Calculated properties

RbLa3Te4 in P63/mmc
functional: r2SCAN+rVV10
magnetic moment: 0.00 μB per formula unit

CaGa2N2 in Pnnm, orthorhombic
functional: DFT-r2SCAN
magnetic moment: 0.00 μB per formula unit

MgZn3Se4 in P-43m, cubic
functional: DFT-HSE06
magnetic moment: 0.00 μB per formula unit

Mn2PI in P3m1
functional: DFT (LDA)
remark: not the ground state
magnetic moment: 8.59 μB per formula unit

Tc2Br3F3 in P2/c, monoclinic
functional: r2SCAN+rVV10
magnetic moment: 0.00 μB per formula unit

CaNb(BO3)2 in R-3, rhombohedral
functional: DFT-r2SCAN
magnetic moment: 1.0 μB per formula unit

Ba3RhSe5 in P6_3/mcm, hexagonal
functional: DFT-r2SCAN
remark: the magnetic order is undecided
magnetic moment: 0.88 μB per formula unit

Y12O12(CN2)4TeSe in P2_1/m, monoclinic
functional: DFT-r2SCAN
magnetic moment: 0.00 μB per formula unit

CsCoFeF7 in P4mm, tetragonal
functional: r2SCAN+U
magnetic moment: 0.00 μB per formula unit

VIr3Ge4 in Pm, monoclinic
functional: DFT-r2SCAN
magnetic moment: 0.00 μB per formula unit

TiCuGeAs in P4/nmm, tetragonal
functional: DFT-r2SCAN
magnetic moment: 0.00 μB per formula unit

GdPd3 in Pm-3m, cubic
functional: DFT-r2SCAN
magnetic moment: 7.11 μB per formula unit

U3Si in I4/mmm
functional: DFT-r2SCAN
remark: the magnetic order is undecided
magnetic moment: 1.62 μB per formula unit

Na2Mn2SiSe6 in C2/m, monoclinic
functional: DFT-r2SCAN
magnetic moment: 8.00 μB per formula unit

Ca2CoO3 in C2/m
functional: DFT-PBEsol
remark: not the ground state
magnetic moment: 0.00 μB per formula unit

DyNiSn4 in Cmmm, orthorhombic
functional: DFT-r2SCAN
remark: 4f moments left out
magnetic moment: 0.00 μB per formula unit

RuNiGe in P4/nmm, tetragonal
functional: r2SCAN+rVV10
remark: another spin order may be lower
magnetic moment: 1.65 μB per formula unit

Al2SiO2N2 in Cmc2_1, orthorhombic
functional: DFT-r2SCAN
magnetic moment: 0.00 μB per formula unit

VFe2Cu in I-4m2, tetragonal
functional: PBEsol+SOC
remark: doubtful; another spin order may be lower
magnetic moment: 2.77 μB per formula unit

Ba3Te4O11 in P-1, triclinic
functional: DFT-HSE06
magnetic moment: 0.00 μB per formula unit

LN in C2/c, monoclinic
functional: DFT-PBE
magnetic moment: 0.00 μB per formula unit

Zr3O2 in P6_122, hexagonal
functional: DFT-r2SCAN
magnetic moment: 0.00 μB per formula unit

MnFe2CoB2 in Cm, monoclinic
functional: MS2
remark: another spin order may be lower
magnetic moment: 5.45 μB per formula unit

CrMn2Fe in P4/mmm, tetragonal
functional: DFT-r2SCAN
magnetic moment: 4.01 μB per formula unit

Li2EuGeS4 in I-42m, tetragonal
functional: vdW-DF3-opt2
magnetic moment: 6.99 μB per formula unit

La3Co5GeO14 in P1, triclinic
functional: DFT-r2SCAN
remark: another spin order may be lower
magnetic moment: 4.00 μB per formula unit

SrLaFeO4 in Cmcm
functional: DFT-PBE
remark: another spin order may be lower
magnetic moment: 3.55 μB per formula unit

Nb4Cr3Ru in Pmmm, orthorhombic
functional: DFT-r2SCAN
magnetic moment: 1.51 μB per formula unit

Mn2Co3Pd3 in P-4m2
functional: revTPSS
remark: another spin order may be lower
magnetic moment: 13.60 μB per formula unit

Ti2N2ICl in Pmma, orthorhombic
functional: r2SCAN+rVV10
magnetic moment: 0.00 μB per formula unit

Mg8Hg4Zn4SeS15 in Cm, monoclinic
functional: r2SCANh
magnetic moment: 0.00 μB per formula unit

K2NaPrAs2 in P-4m2, tetragonal
functional: DFT-r2SCAN
remark: 4f moments left out
magnetic moment: 0.00 μB per formula unit